r2SCAN meta-GGA run on Li2O [Fm-3m] finished: volume of the unit cell = 95.61 Å³, number of formula units Z = 4
SCAN+rVV10 run on CrN2Ta2W [P4mm, No. 99] finished: unit cell volume = 69.28 Å³, number of formula units Z = 1
r2SCAN+rVV10 run on CuInSe4Si [I-4, No. 82] finished: unit cell volume = 344.7 Å³, number of atoms in the cell = 14
GGA-PBEsol run on aluminum(III) oxide (Al2O3) [Cmc21, No. 36] finished: unit cell volume = 265.7 Å³, number of formula units Z = 4
r2SCAN meta-GGA run on uranium dialuminide (UAl2) [Fd-3m, No. 227] finished: cell volume V = 472.8 Å³, number of formula units Z = 8, volume per atom = 19.70 Å³
HSE06 hybrid DFT run on TlTaS3 [P63mc] finished: unit cell volume = 258.8 Å³, number of formula units Z = 2, volume per atom = 25.88 Å³
GGA-PBE run on KO3Re [Pm-3m, No. 221] finished: cell volume V = 60.35 Å³, number of formula units Z = 1, volume per atom = 12.07 Å³
r2SCAN+rVV10 run on Hg2P2Se6 [C2/c, No. 15] finished: volume of the conventional unit cell = 1019 Å³, number of formula units Z = 4
GGA-PBE run on GeO8Si2Sn [Immm, No. 71] finished: unit-cell volume = 231.1 Å³, number of atoms in the cell = 24
rev-vdW-DF2 run on B2OS2 [R-3m, No. 166] finished: volume of the unit cell (hexagonal axes, 15 atoms) = 193.7 Å³, volume per atom = 12.91 Å³
HSE06 hybrid DFT run on BrCsI2Pb [Pnma, No. 62] finished: unit cell volume (Z = 4) = 924.6 Å³, volume per atom = 46.23 Å³
SevenNet-0+D3(BJ) (machine-learned potential) run on calcium titanate-type magnesium aluminium oxide finished: unit cell volume = 240.8 Å³, number of atoms in the cell = 28
r2SCANh run on AlCu2GaMg28O32 [Cmmm, No. 65] finished: unit cell volume (128 atoms) = 1184 Å³
r2SCAN meta-GGA run on HLi3O5W [P-1, No. 2] finished: volume of the unit cell = 377.6 Å³, number of atoms in the cell = 40, volume per atom = 9.440 Å³
GGA-PBEsol run on platinum monogermanide (PtGe) [F-43m, No. 216] finished: conventional cell volume = 170.9 Å³, number of formula units Z = 4
r2SCAN meta-GGA run on AsGeI6Rb [R3, No. 146] finished: unit-cell volume (hexagonal axes, Z = 3) = 1305 Å³, volume per atom = 48.35 Å³
r2SCAN meta-GGA run on ZrIrP [F-43m] finished: cell volume (Z = 4) = 217.4 Å³, volume per atom = 18.12 Å³
GGA-PBE run on L12 trititanium aluminide finished: conventional cell volume (Z = 1) = 66.25 Å³, volume per atom = 16.56 Å³
PBEsol+D3(BJ) run on Hg2Te3Zn [P-3m1, No. 164] finished: volume of the unit cell (6 atoms) = 147.2 Å³
r2SCANh run on Ir6O36SbSc17 [P1, No. 1] finished: unit cell volume = 706.2 Å³, number of atoms in the cell = 60
MACE-MPA-0 (machine-learned potential) run on AsCl2CsSr2 [P-6m2, No. 187] finished: unit cell volume = 212.2 Å³, number of atoms in the cell = 6
r2SCAN+rVV10 run on Ca2Cu2Se5Th [C2/m, No. 12] finished: unit cell volume = 471.2 Å³, number of atoms in the cell = 20
r2SCAN meta-GGA run on Co4LaMg [F-43m, No. 216] finished: volume of the unit cell (Z = 4) = 365.5 Å³
GGA-PBEsol run on antipolar orthorhombic zirconium(IV) oxide finished: cell volume (Z = 8) = 267.4 Å³